DFT results

Co₄HfZn in No. 216; DFT (r2SCAN); volume of the conventional unit cell 307.2 Å³; number of atoms in the cell 24; volume per atom 12.80 Å³
Al₂O₆SrTh in No. 123; DFT (r2SCAN); cell volume (Z = 1) 107.0 Å³
BaPd2PAs in P4mm; MACE-MPA-0 (machine-learned potential); cell volume V (5 atoms) 108.9 Å³; volume per atom 21.78 Å³
C₃MoSiTi in No. 156; MACE-MPA-0 (machine-learned potential); volume of the conventional unit cell 71.76 Å³; number of atoms in the cell 6
ClNdS in No. 129; DFT-PBEsol; cell volume (Z = 2) 128.9 Å³; volume per atom 21.48 Å³
AgAl₂Ir₃Zn₂ in No. 123; DFT (r2SCAN); unit-cell volume (Z = 1) 112.0 Å³
BaPb₃ in No. 194; DFT (r2SCAN); volume of the conventional unit cell 275.9 Å³; number of atoms in the cell 8
H₆Li₃Re in No. 36; DFT (r2SCAN); unit cell volume (Z = 4) 310.8 Å³
Ta3Ru2 in C2/m; DFT (r2SCAN); unit cell volume (Z = 4) 320.8 Å³
Cl₃Li₂ in No. 12; DFT (r2SCAN); cell volume V 381.4 Å³; number of formula units Z 4
H₃Hf₃I₃Se₂Te in No. 8; HSE06+D3; volume of the conventional unit cell 509.2 Å³; number of formula units Z 2
In₅RuU in No. 123; DFT-PBEsol (remark: not the ground state); volume of the unit cell (7 atoms) 155.7 Å³; volume per atom 22.24 Å³
Ga₆HfV₆ in No. 71; DFT (r2SCAN); cell volume (26 atoms) 403.0 Å³
TlReO4 in C2/m; r2SCAN+rVV10; volume of the conventional unit cell (24 atoms) 410.4 Å³
HfAu2Cu in P4/mmm; DFT-PBEsol; volume of the conventional unit cell (Z = 1) 65.77 Å³
UB2N4 in C222; DFT (r2SCAN); conventional cell volume 123.3 Å³; number of formula units Z 2; volume per atom 8.810 Å³